formula, space group, case, theory, result
4H-zinc(II) sulfide, -, "interstitial H, in the growth that favours it most", r2SCAN with HSE06 band edges, "defect formation energy ΔHD,q (q = +1, EF = EV) 0.37 eV; defect formation energy ΔHD,q (q = -1, EF = EV) 4.70 eV"
CoRuIr3, C2/m, -, r2SCAN + spin-orbit coupling, magnetization due to electron spin 0.41 T
MgYNi2Bi2, "P-3m1, no. 164", -, PBEsol, lowest optical phonon frequency at Γ (imaginary shown as negative) 61.39 cm-1
Ba3Cu2O5, "Immm, no. 71", -, r2SCAN shifted to the HSE06 gap, calculated excess of the optical onset over the energy gap 0.50 eV; photon energy hν at the 10 per micron onset of direct absorption 2.78 eV; direct absorption coefficient at 589 nm 0.00 per μm; ideal PCE at 0.5 μm absorber thickness (direct transitions only) 5.9 %